## monoclinic Cs₄TlPu₃O₁₂ (cesium thallium plutonium oxide) in C2/m
DFT (r2SCAN) results
net magnetic moment μ: 0.15 Bohr magnetons per atom

## cubic iron monogermanide
DFT (LDA) results
net magnetic moment μ: 0.00 Bohr magnetons per atom
expt.: saturation moment per atom 0.5 μB (B20, bulk, field-saturated helimagnet)

## C14 YMg₂
DFT (r2SCAN) results
net magnetic moment μ: 0.00 Bohr magnetons per atom

## cubic intermetallic ZrNiCuZn in F4̄3m, on the lattice of TiNiCuZn
DFT-PBEsol results
net magnetic moment μ: 0.00 Bohr magnetons per atom

## orthorhombic intermetallic Zr₂Fe₂In in Cmmm
DFT (r2SCAN) results
net magnetic moment μ: 0.00 Bohr magnetons per atom

## triclinic KTc₂Cl₁₁ (potassium technetium chloride) in P1̄
r²SCAN+rVV10 results
net magnetic moment μ: 0.29 Bohr magnetons per atom

## monoclinic intermetallic Ce₄Co₂Sn₅ in C2/m
DFT (r2SCAN) results
net magnetic moment μ: 0.00 Bohr magnetons per atom

## rhombohedral intermetallic Ba₈Pd₃Au in R3̄m
r²SCAN+rVV10 results
net magnetic moment μ: 0.06 Bohr magnetons per atom

## orthorhombic intermetallic CaFe₄Sn₆ in Fmm2
DFT (r2SCAN) results
net magnetic moment μ: 0.00 Bohr magnetons per atom

## Mn3Pb in Pm-3m
DFT (LDA) results
remark: not the ground state
net magnetic moment μ: 1.35 Bohr magnetons per atom

## orthorhombic sodium metaantimonate in Cmcm
DFT (r2SCAN) results
net magnetic moment μ: 0.00 Bohr magnetons per atom

## D022 VNi3 in I4/mmm
revPBE+D3 results
net magnetic moment μ: 0.00 Bohr magnetons per atom